Computed values

r²SCAN run on Ca-Cu-Al compound Ca2Cu2Al [C2/c, #15] finished: absorption of a small sphere in water (400 to 700 nm) = 35 μm²/μm³, absorption of a small sphere in water (700 to 1350 nm) = 4.1 μm²/μm³
r²SCAN run on La2MgSi2 (lanthanum magnesium silicide) [Cmmm, #65] finished: calculated band gap = 0.00 eV
r2SCAN+rVV10 run on Gd4Se4Te3 [C2/m, #12] finished: energy above hull = 19 meV/atom, cohesive energy = 5.03 eV/atom, density = 6.60 g/cm³, formation energy with spin-orbit coupling = -1.806 eV/atom
r2SCAN+SOC run on Cs2Pb2I3Cl2Br [Amm2] finished: hole mass (harmonic mean over directions) = 0.187 m_e
BLYP run on Ir-Pt-Sn compound IrPtSn4 [P4/mmm, #123], (101) surface plane, 14.8 Å thick (remark: doubtful: it includes the strain energy of another functional's geometry) finished: surface energy = 0.24 J/m2
r²SCAN run on Ca2Pt6P (calcium platinum phosphide) [C2/m, #12] finished: field gradient Vzz (Ca) = 0.88 ×10²¹ V/m², field gradient's asymmetry (Ca) = 0.00, quadrupole coupling size (Ca) = 0.867 MHz, highest NQR line (Ca) = 0.186 MHz, field gradient Vzz (P) = -2.54 ×10²¹ V/m², field gradient's asymmetry (P) = 0.49
r2SCAN+rVV10 run on Fm-3m Pt(111) on R-3m Bi2Te2S(0001) (remark: this method failed a lab check: work of separation) finished: work of separation = 1.38 J/m²
HSE06 run on monoclinic HfO2 [P21/c, #14], Ca–vacancy defect pair (Ca_Hf–V_O) (remark: the host may rearrange around Ca_Hf–v_O(+2); a lower state of Ca_Hf–v_O(+2) may be missing) finished: transition level above valence band (+2/0) = 0.81 eV, transition level below conduction band (+2/0) = 4.87 eV